First-principles data

1. lanthanum platinum borocarbide (I4/mmm, no. 139): WC average DOS within approximately ±0.2 eV of the Fermi level 0.368 states/eV per atom
2. CsCl-type InRh: LDA average DOS within approximately ±0.2 eV of the Fermi level 0.559 states/eV per atom, mean Fermi velocity ⟨v_F⟩ 4.078 10⁵ m/s, intraband plasma frequency ω_p (isotropic average) 5.086 eV, orientationally averaged ρλ figure of merit 11.63 10⁻¹⁶ Ω m²
3. Sc2AlC2 (I4/mmm, no. 139): AM05 average DOS within approximately ±0.2 eV of the Fermi level 0.503 states/eV per atom
4. HfZrTiN3 (P3m1, no. 156), biaxial ε_∥ = +0.75%, (0001) plane: PBE average DOS within approximately ±0.2 eV of the Fermi level 0.362 states/eV per atom, strain energy 1.645 meV atom⁻¹, mean in-plane stress (negative in compression) 3.293 GPa
5. TiSnS2Se2 (P2/m), -1% biaxial strain in the (100) plane: PBE+D3(BJ) average DOS within approximately ±0.2 eV of the Fermi level 0.235 states/eV per atom, strain energy 1.794 meV atom⁻¹, mean in-plane stress (negative in compression) -1.190 GPa
6. molybdenum monoboride (P-6m2, no. 187), in the MoC lattice: LDA average DOS within approximately ±0.2 eV of the Fermi level 0.800 states/eV per atom, mean Fermi velocity ⟨v_F⟩ 4.701 10⁵ m/s
7. Zr2HfN3 (P-3m1, no. 164), in the Zr2TiN3 lattice: PBEsol average DOS within approximately ±0.2 eV of the Fermi level 0.279 states/eV per atom, intraband plasma frequency ω_p (isotropic average) 8.836 eV, intraband plasma frequency ω_p (E ∥ ab) 8.956 eV, bare c-axis plasma frequency ω_p,c 8.591 eV, orientationally averaged ρλ figure of merit 6.861 10⁻¹⁶ Ω m², product of resistivity and electron mean free path in the ab plane 6.607 10⁻¹⁶ Ω m²
8. Ti4CN2 (I4/mmm, no. 139), in the Hf4CN2 lattice: r2SCAN average DOS within approximately ±0.2 eV of the Fermi level 0.734 states/eV per atom
9. ZrSeTe, nanosheet, 2L, θ = 180°, Se atop Se: PBE+D3(BJ) average DOS within approximately ±0.2 eV of the Fermi level 0.263 states/eV per atom, bilayer E_bind per unit area 0.407 J/m2
10. AgAl3 (I4/mmm, no. 139): PBEsol average DOS within approximately ±0.2 eV of the Fermi level 0.341 states/eV per atom, mean Fermi velocity ⟨v_F⟩ 12.75 10⁵ m/s, G_H 25.77 GPa, polycrystalline Young's modulus (Hill) 70.68 GPa, c11 155.7 GPa, c12 65.75 GPa
11. NaTl-type lithium aluminide, under 10 GPa: PBEsol average DOS within approximately ±0.2 eV of the Fermi level 0.161 states/eV per atom, mean Fermi velocity ⟨v_F⟩ 5.242 10⁵ m/s, orientationally averaged ρλ figure of merit 32.29 10⁻¹⁶ Ω m²
12. α-ditantalum carbide: PBEsol average DOS within approximately ±0.2 eV of the Fermi level 0.232 states/eV per atom, mean Fermi velocity ⟨v_F⟩ 4.414 10⁵ m/s, intraband plasma frequency ω_p (isotropic average) 3.588 eV, intraband plasma frequency ω_p (E ∥ ab) 3.457 eV, bare c-axis plasma frequency ω_p,c 3.838 eV, orientationally averaged ρλ figure of merit 22.70 10⁻¹⁶ Ω m²